DFT results

TiPd6Al (P4/mmm) by DFT-r2SCAN → occupation n_3d per Ti atom 2.7, Ti 3d-band center vs. E_F (occupied states) -2.50 eV, occupation n_4d per Pd atom 9.3, Pd 4d-band center vs. E_F (occupied states) -3.01 eV, occupation n_3p per Al atom 1.9, Al 3p-band center vs. E_F (occupied states) -4.00 eV